Computed values

According to PBEsol, FeMnZn₂Zr₄ (space group Pmma) (m/n superlattice, m = 2, n = 2) has an average DOS within approximately ±0.4 eV of the Fermi level of 0.754 states/eV per atom.

At the r2SCAN level, a neutral Ga-on-Al antisite (site 1 of 3) in Ca2CuGa3Al4 (space group P-4m2) (30-atom cell) shows an average DOS within approximately ±0.4 eV of the Fermi level of 0.245 states/eV per atom.

At the mBEEF level, the neutral V(Al) defect in AlB₈Mg₃ (space group P6/mmm) (48-atom host supercell) shows an average DOS within approximately ±0.4 eV of the Fermi level of 0.196 states/eV per atom.

At the r2SCAN level, Ni₂PdPt (space group R3̄m) shows an average DOS within approximately ±0.4 eV of the Fermi level of 1.052 states/eV per atom, a spin polarisation near the Fermi level of -43.52 % and a largest local magnetic moment (spin contribution) of 0.982 μB.

According to r²SCAN+SOC, Ru₆Si₅Ti (space group Cmmm) has an average DOS within approximately ±0.4 eV of the Fermi level of 0.167 states/eV per atom.

According to v2-sregTM, Ge₃Hg₄SiTe₄ (space group P3m1) (biaxial ε_∥ = -0.75%, (0001) plane) has an average DOS within approximately ±0.4 eV of the Fermi level of 0.203 states/eV per atom.

According to r²SCAN+SOC, the Nb(Zr) defect in HfOZr (space group P2₁/c) (sublattice concentration 1/8) has an average DOS within approximately ±0.4 eV of the Fermi level of 0.344 states/eV per atom.

According to r2SCAN, Ba₃O₆RuSb₂ (space group P3̄m1) has an average DOS within approximately ±0.4 eV of the Fermi level of 0.305 states/eV per atom.